DFT results

Within r2SCAN, Ti$_3$SiO$_8$ (space group P$\bar{4}$3m) is found to have a magnetic moment of 0.00 μB/formula unit.
VF2 (space group P42/mnm) was studied in r2SCAN+U+rVV10, where its magnetic moment equals 0.00 μB/formula unit.
Within r2SCANh, Ti$_8$O$_{13}$ (space group R$\bar{3}$) is found to have a magnetic moment of 0.00 μB/formula unit.
Within PBEsol+SOC, copper molybdate-III (remark: not the ground state) is found to have a magnetic moment of 0.95 μB/formula unit.
Within r2SCAN+rVV10, Ag$_2$PbTe$_3$ (space group Imm2) is found to have a magnetic moment of 0.00 μB/formula unit.
BaNi$_2$P$_3$ (space group Cmcm) was studied in r2SCAN, where its magnetic moment equals 0.00 μB/formula unit.
Within r2SCAN, aluminum orthoborate (space group R$\bar{3}$) is found to have a magnetic moment of 0.00 μB/formula unit.
Cu3ScO3 (space group Pccm) was studied in r2SCAN, where its magnetic moment equals 0.00 μB/formula unit.
Mn$_4$Co$_2$SiGe (space group P$\bar{4}$m2) was studied in HLE17, where its magnetic moment equals 15.92 μB/formula unit.
BaPt2SnSb (space group P21/m) was studied in r2SCAN, where its magnetic moment equals 0.00 μB/formula unit.
Ba$_6$N$_3$Se (space group P2$_1$/m) was studied in r2SCAN+rVV10, where its magnetic moment equals 0.34 μB/formula unit.
Within r2SCAN+rVV10, NaLi$_2$Sr$_8$Cu$_2$Si$_4$I$_2$Cl$_3$ (space group R$\bar{3}$m) is found to have a magnetic moment of 0.00 μB/formula unit.
Within r2SCAN, LiFe$_6$Ge$_5$ (space group R$\bar{3}$m) is found to have a magnetic moment of 0.20 μB/formula unit.
Na2CdCl4 (space group Cmmm) was studied in r2SCAN+rVV10, where its magnetic moment equals 0.00 μB/formula unit.
Within r2SCAN, B27 YCu is found to have a magnetic moment of 0.00 μB/formula unit.
Within r2SCAN, V$_5$Ge$_3$ (space group P6$_3$/mcm) is found to have a magnetic moment of 1.63 μB/formula unit.